formula  symmetry  method  result
KFeSe2  C2/c  r2SCAN meta-GGA  cell volume (64 atoms) 1796 Å³
Ca2PbSn5  Pmmm  DFT (PBEsol)  unit cell volume (8 atoms) 210.5 Å³
orthorhombic PdSi  -  r2SCAN meta-GGA  cell volume V (8 atoms) 118.1 Å³; volume per atom 14.76 Å³
Ti4AuHgC2  P-6m2  r2SCAN meta-GGA  conventional cell volume (Z = 1) 114.6 Å³; volume per atom 14.32 Å³
Cs7Co2O6(O2)2  Cm  r2SCAN+U  unit cell volume (38 atoms) 878.2 Å³
InGa3N4  P3m1  DFT (PBEsol)  unit cell volume 98.84 Å³; number of formula units Z 1; volume per atom 12.36 Å³
Ti2Mo2Ru  R-3m  r2SCAN meta-GGA  cell volume (hexagonal axes, Z = 3) 228.9 Å³
Ni3Fe  P63/mmc  DFT (PBEsol)  cell volume V (8 atoms) 84.71 Å³
NdTiTe3  C2/m  r2SCAN+rVV10  unit cell volume (Z = 4) 577.6 Å³
CsSrIrH6  F-43m  SevenNet-l3i5 (machine-learned potential)  volume of the unit cell 560.6 Å³; number of atoms in the cell 36
LiAg15Ga16Se24S8  P1  HSE06 hybrid DFT  conventional cell volume 1544 Å³; number of formula units Z 1
Ba3In2Bi4  C2/m  DFT (PBEsol)  unit cell volume (18 atoms) 668.8 Å³; volume per atom 37.16 Å³